compound	symmetry	functional	unit cell volume [Å³]	number of atoms in the cell
ScRhSb	Pnma	r2SCAN	230.4	12